First-principles data

PET-OMat-S (machine-learned potential) predicts that HfLiZn in P-6m2 has a unit cell volume of 51.06 Å³ and a number of formula units Z of 1.
DFT (PBE) gives AlO3Y in No. 167 a conventional cell volume (hexagonal axes) of 310.5 Å³ and a number of atoms in the cell of 30.
r2SCAN meta-GGA predicts that Cs3KAu2AsP in Pm has a volume of the conventional unit cell of 277.1 Å³ and a number of atoms in the cell of 8.
PET-OMAD-S+D3(BJ) (machine-learned potential) gives Ga4S2SeTe in No. 156 a cell volume of 180.6 Å³, a number of formula units Z of 1 and a volume per atom of 22.58 Å³.
LAK predicts that δ-NTi has a unit cell volume of 78.31 Å³, a number of formula units Z of 4 and a volume per atom of 9.789 Å³.
EAM (force field) gives CoFe2Ni in No. 123 (remark: doubtful: it relaxed to a cell whose proportions differ from the given one's by over 8%) a volume of the conventional unit cell (4 atoms) of 45.81 Å³.
PET-OMat-S (machine-learned potential) predicts that LiPSiZr in No. 129 has a conventional cell volume (Z = 2) of 126.6 Å³.
DFT (PBEsol) predicts that OsSbSe in No. 14 has a unit cell volume (12 atoms) of 238.0 Å³ and a volume per atom of 19.83 Å³.
r2SCAN meta-GGA predicts that AuGaO5Pd2 in No. 11 has a volume of the conventional unit cell of 229.3 Å³ and a number of formula units Z of 2.
SevenNet-0 (machine-learned potential) predicts that Al2AsGa2PSb2 in No. 38 has a unit cell volume of 412.3 Å³ and a number of formula units Z of 2.
MACE-MPA-0 (machine-learned potential) gives Ge2HfO8Zr in No. 115 a unit cell volume of 153.4 Å³, a number of formula units Z of 1 and a volume per atom of 12.78 Å³.
DFT (PBEsol) predicts that Al6BeO10 in No. 14 has a conventional cell volume of 1187 Å³ and a number of formula units Z of 8.
DFT (PBEsol) gives AuCu2GeTe4 in No. 39 a conventional cell volume (32 atoms) of 865.2 Å³.
optB86b-vdW predicts that MgAl5 in Cmcm has a conventional cell volume of 417.4 Å³ and a number of atoms in the cell of 24.
r2SCAN meta-GGA gives AlGa2InS4 in No. 156 a unit cell volume of 189.3 Å³ and a number of formula units Z of 1.
MACE-MPA-0 (machine-learned potential) predicts that HfSe4Zr in No. 166 has a unit cell volume (hexagonal axes) of 395.9 Å³ and a number of formula units Z of 3.
HSE06 hybrid DFT gives AlCuRhSc in No. 216 a unit cell volume (16 atoms) of 240.0 Å³.
r2SCAN meta-GGA predicts that As2BGa5N4 in No. 156 has a cell volume V of 161.9 Å³ and a number of atoms in the cell of 12.
PBE+D3(BJ) predicts that GaS in No. 187 has a cell volume of 173.4 Å³ and a number of formula units Z of 4.
r2SCAN+rVV10 gives ordered Hg0.5Cd0.5Te in No. 121 a cell volume V of 551.5 Å³ and a number of atoms in the cell of 16.
HISS gives Co4Ga3Zn in No. 123 a unit-cell volume of 89.81 Å³ and a number of formula units Z of 1.
SevenNet-0 (machine-learned potential) predicts that IrRu in No. 166 has a volume of the conventional unit cell (hexagonal axes) of 85.57 Å³, a number of atoms in the cell of 6 and a volume per atom of 14.26 Å³.
DFT (PBEsol) predicts that Au6Hf3Ti in No. 38 has a unit cell volume of 358.2 Å³, a number of formula units Z of 2 and a volume per atom of 17.91 Å³.
BEEF-vdW predicts that Fe3GaSb2 in No. 191 has a unit cell volume of 103.7 Å³ and a number of formula units Z of 1.
r2SCAN meta-GGA gives ClNaO2 in No. 63 a volume of the unit cell of 241.2 Å³ and a number of atoms in the cell of 16.
r2SCAN meta-GGA gives NNa3Pr in No. 129 a cell volume (Z = 4) of 582.0 Å³ and a volume per atom of 29.10 Å³.
r2SCAN+rVV10 gives S2Se4WZr2 in No. 156 a cell volume V (Z = 1) of 205.7 Å³.
r2SCAN meta-GGA gives CY2Zn in No. 194 a unit cell volume of 168.0 Å³ and a number of formula units Z of 2.
r2SCAN meta-GGA predicts that tetragonal double perovskite GaO6SbSr2 has a unit-cell volume of 244.0 Å³, a number of formula units Z of 2 and a volume per atom of 12.20 Å³.
r2SCAN meta-GGA gives stannite BeCu2S4Sn a unit-cell volume of 293.8 Å³ and a number of formula units Z of 2.
DFT (PBEsol) gives PbGe4Se5 in I4/mmm a unit cell volume (20 atoms) of 463.1 Å³.
DFT (PBEsol) gives AsMnV in No. 129 (remark: doubtful) a cell volume V (6 atoms) of 77.01 Å³.